DFT results

Within r2SCAN meta-GGA, LaScNi2P2 in P-3m1, trigonal is found to have a (ρλ)_max (worst transport axis) of 36.0 ×10⁻¹⁶ Ω m².
Zn3(PO4)2·4H2O in P-1 was studied in r2SCAN shifted to the HSE06 gap, where its direct absorption onset at α = 1 μm⁻¹ equals 6.82 eV, its computed offset of the absorption onset above the band gap equals 0.82 eV, its direct absorption onset at α = 10 μm⁻¹ equals 7.57 eV, its absorption coefficient at 589 nm from direct transitions equals 0.00 per μm and its ideal solar cell efficiency η (thickness L = 0.5 μm, direct absorption) equals 0.0 %.
Within r2SCAN meta-GGA, Pd8Zn2Al in C2/m, monoclinic is found to have a 4d-projected electron count per Pd site in the occupied bands of 9.4, an occupied Pd 4d band center relative to the Fermi level of -2.73 eV, a 3d-projected electron count per Zn site in the occupied bands of 10, an occupied Zn 3d band center relative to the Fermi level of -7.13 eV, a 3p-projected electron count per Al site in the occupied bands of 2.0 and an occupied Al 3p band center relative to the Fermi level of -3.84 eV.
C4H4CdN4O6 in P21/c, monoclinic was studied in r2SCAN+rVV10, where its computed slope of the minimum direct gap vs. ln(V/V0) equals -0.34 eV and its bulk modulus under hydrostatic loading equals 23.3 GPa.